HfTi₃Si₂Ge₂ (Pm) by r²SCAN → unit cell volume 127.7 Å³, number of formula units Z 1
TiNi5BSi2 (Amm2) by GGA-PBEsol → volume of the unit cell 191.3 Å³, number of atoms in the cell 18, volume per atom 10.63 Å³